Crystal; Space group; Method; Result
Os2La3O10; C2/m; r2SCAN; "stiffness coefficient c44 62.3 GPa; stiffness coefficient c55 77.8 GPa; stiffness coefficient c66 58.3 GPa; stiffness coefficient c15 -16.0 GPa; stiffness coefficient c25 -1.3 GPa; stiffness coefficient c35 3.5 GPa"
MnMg2O4; P4122; r²SCAN+U and HSE06; "stiffness coefficient c11 292 GPa; stiffness coefficient c12 80.5 GPa; stiffness coefficient c13 133 GPa; stiffness coefficient c33 221 GPa; stiffness coefficient c44 108 GPa; stiffness coefficient c66 56.4 GPa"